Simulation summary

[EAM (force field)] Pt7Au in Fm-3m: unit cell volume = 489.2 Å³, number of atoms in the cell = 32